According to RPBE, the (20-1) surface of ZrMoSb4 [Cm] (slab: large) has a RPBE adsorption energy of OH of -0.64 eV.
At the r²SCAN+U level, ZrWO4 [I4_1/amd] shows a nearest-neighbour W–O distance of 2.16 Å and a nearest-neighbour Zr–O distance of 2.19 Å.
According to DFT-r2SCAN, SrPdCuGa [R3m] (remark: metallic, and in good metals electrons carry most of the heat) has a K/μ of 2.45, a longitudinal speed of sound of 3.90 km/s, a transverse speed of sound of 2.00 km/s, a Debye sound velocity vD of 2.24 km/s, a θ_Debye of 240 K and a minimum lattice thermal conductivity κ_min of 0.57 W m-1 K-1.
According to r²SCAN with HSE06 band edges, Li_Be in BeCN2 [I-4m2] (chemical potential limit: equilibrium with host decomposition phases) (remark: further charges may be stable) has a ΔEf(q = 0) with the Fermi energy at the VBM of 1.62 eV and a ΔEf(q = -1) with the Fermi energy at the VBM of 2.62 eV.
At the r²SCAN+rVV10 level, Fd-3m ZrMo2(100) on P-43m Cu3VS4(100) (remark: this method failed a lab check: work of separation) shows a work per unit area to separate the interface into two free surfaces of 2.92 J/m^2.
At the r²SCAN with HSE06 band edges level, Co_Sc in Sr2ScSbO6 [P2_1/c] (optimal growth conditions for forming the defect) (remark: further charges may be stable) shows a ΔEf(q = 0) with the Fermi energy at the VBM of 0.47 eV, a ΔEf(q = -1) with the Fermi energy at the VBM of 2.76 eV and a ΔEf(q = -2) with the Fermi energy at the VBM of 7.71 eV.
At the DFT-r2SCAN level, Ca3PdAg [P2_1/c] shows an ωp of 2.76 eV, an RMS Fermi velocity of 3.87 ×10⁵ m/s, a product of resistivity and mean free path of 26.6 ×10⁻¹⁶ Ω m², a lowest Drude plasma frequency of 2.45 eV, a largest principal plasma frequency of 2.92 eV and a best-axis ρλ of 23.8 ×10⁻¹⁶ Ω m².
According to DFT-r2SCAN, BaSc4Zn5 [P4/mmm] has a shear modulus of 38.0 GPa, a Young's modulus (Y) of 95.1 GPa, a Poisson ratio of 0.25, a ρ of 5.19 g/cm³, a bulk modulus (K) of 63.8 GPa and a universal anisotropy index A^U of 0.90.
According to DFT-PBEsol, PbNiBiF [P4/nmm] (+1.5% uniaxial strain along [001]) has a lattice constant a of 3.873 Å, a c-axis lattice parameter of 10.65 Å, a ρ of 10.27 g/cm³, an average nearest-neighbor distance ⟨dNN⟩ of 2.556 Å, a shortest Pb nearest-neighbour distance of 2.516 Å and a distance from Pb to its farthest first-shell neighbor of 2.516 Å.
At the r²SCAN+rVV10 level, YbMg2Bi2 [P-3m1] shows a 400–700 nm absorption cross section per volume of a sphere in water in the small-particle limit of 3.9 μm²/μm³ and a 700–1350 nm absorption cross section per volume of a sphere in water in the small-particle limit of 2.2 μm²/μm³.
At the DFT-HSE06 level, v_Si in 4H-SiC (remark: v_Si can rearrange into a lower defect; another spin is within 0.1 eV) shows a total magnetization for charge state q = 0 of 0 μB.
According to DFT (LDA), a (3 1 0) slab of Mo5Cr4 [I4/mmm] (without spin polarization) has a specific surface energy of 3.53 J/m^2.